Simulation summary

Within r²SCAN+rVV10, monoclinic La8Sb3P3 [C2] is found to have an average La Bader charge of 1.32 e, an average Sb Bader charge of -1.68 e and an average P Bader charge of -1.84 e.
monoclinic AuCrSnTe5 [Pm] was studied in r²SCAN+rVV10, where its max. atomic moment equals 3.20 Bohr magnetons, its saturation magnetic polarisation J_s equals 0.00 T, its magnitude of the spin polarisation P at the Fermi energy equals 0.00 % and its energy advantage of parallel spin alignment over the best alternative arrangement equals -52 meV per magnetic atom.
Within GGA-PBEsol, a Ni_Co center in tetragonal Fe5Co [P4/mmm] (substitution level 1/4) is found to have a density of states within about 0.4 eV of the Fermi energy of 0.838 states/eV per atom, a spin polarization ratio near the Fermi energy of -1.66 %, a net spin magnetic moment per cell of 54.54 Bohr magnetons and a largest local magnetic moment (spin contribution) of 2.616 Bohr magnetons.
monoclinic PbGeSn4S4TeSe [Cm] was studied in r2SCAN meta-GGA, where its average distance between Pb and its 6 nearest neighbours equals 3.046 Å and its average distance between Ge and its 6 nearest neighbours equals 2.975 Å.
Within r²SCAN+rVV10, Pm-3m SrHg(110) on P21/m TiS3(001) is found to have a shortest nearest-neighbour distance across the interface of 2.80 Å and an interfacial dipole of -2.19 eV.
orthorhombic MoO3 [Pna2_1] was studied in r2SCAN meta-GGA, where its piezoelectric stress coefficient e_33 maximized over crystal orientation equals 2.86 C/m2, its largest longitudinal piezoelectric charge coefficient equals 21.9 pC/N, its max. coupling kt² equals 4.3 %, its maximum TSM electromechanical coupling k² equals 10.2 %, its maximum clamped-film piezoelectric constant e_31,f equals 2.46 C/m2 and its highest figure of merit for piezoelectric energy harvesting equals 5.2 GPa.
tetragonal MnCoRh6 [P4/mmm] was studied in r2SCAN meta-GGA, where its Fermi-level DOS projected onto Mn 3d orbitals (per eV per Mn atom) equals 0.44, its Fermi-level DOS projected onto Co 3d orbitals (per eV per Co atom) equals 1.36 and its Fermi-level DOS projected onto Rh 4d orbitals (per eV per Rh atom) equals 1.00.
Within rVV10, monoclinic C7H4BrNS [P2_1] is found to have a bulk modulus B_0 of 13 GPa.